Computed values

| formula | space group | method | remark | result |
|---|---|---|---|---|
| Mn2AgLi2SiTe6 | C2, no. 5 | r2SCAN | - | magnetic moment per formula unit 9.0 μB |
| 1T-Gd2CCl2 | - | LDA+U | other calculations of this phase find no net moment | magnetic moment 14.0 μB per formula unit |
| Ni14Lu2As3 | R-3m, no. 166 | r2SCAN | - | net magnetic moment 0.00 μB per formula unit |
| Bi2LaLi4 | P4_2/mnm, no. 136 | r2SCAN | - | magnetic moment 0.78 μB per formula unit |
| Pb3V2O8 | R-3m | r2SCAN+rVV10 | - | total spin moment per formula unit 0.00 μB |
| PtIrKSiAs | Imm2, no. 44 | r2SCAN | - | magnetic moment 0.00 μB per formula unit |
| Zr2V2Se7Te | Pm, no. 6 | vdW-DF | another spin order may be lower | magnetic moment 2.32 μB/formula unit |
| MnCo2Fe3 | P-3m1, no. 164 | LDA | - | total spin moment per formula unit 10.85 μB |
| germanium nitride | Pmn2_1, no. 31 | r2SCAN | - | total spin moment 0.00 μB per formula unit |
| SnSr3Se2S2 | P3_1, no. 144 | r2SCAN+rVV10 | - | total magnetic moment 0.00 μB/formula unit |
| ScRu2 | Fd-3m | r2SCAN | the magnetic order is undecided | magnetic moment 0.30 μB per formula unit |
| Fe7CoN2 | P4/mmm, no. 123 | HSE06 | another spin order may be lower | net moment 21.52 μB/formula unit |
| Bi2LaK3 | P2_1/m, no. 11 | r2SCAN+rVV10 | - | net magnetic moment 0.00 μB/formula unit |
| potassium tetrasilicate | P-1, no. 2 | r2SCAN | - | total magnetic moment 0.00 μB/formula unit |
| Cu2AgSbSe4 | I-42m, no. 121 | r2SCAN | - | net magnetic moment 0.00 μB/formula unit |
| ZnRuMo | I4mm, no. 107 | r2SCAN | - | total spin moment 0.00 μB/formula unit |
| Ni3Mn | P6_3/mmc, no. 194 | PBEsol | - | net moment 4.45 μB/formula unit |
| RbKMoCl4Br2 | C2 | HSE06 | another spin order may be lower | total magnetic moment 2.00 μB/formula unit |
| MnCoNi2Te8 | C2/m | PBEsol+SOC | not the ground state | M_tot per f.u. 2.71 μ_B |
| FGT | P6_3/mmc, no. 194 | rVV10+SOC | - | total spin moment 6.26 μB per formula unit |
| Al3SbTe3 | Pmn21 | r2SCAN+rVV10 | - | total spin moment 0.00 μB/formula unit |
| NbCr3Li2O8 | P6_3mc, no. 186 | r2SCAN+U | - | net moment per formula unit 0.00 μB |
| double perovskite ErBa2SbO6 | - | PBEsol | other calculations of this phase find no net moment | net moment per formula unit 3.0 μB |
| Al2Ge2O7 | P21/c | r2SCAN+rVV10 | - | total magnetic moment per formula unit 0.00 μB |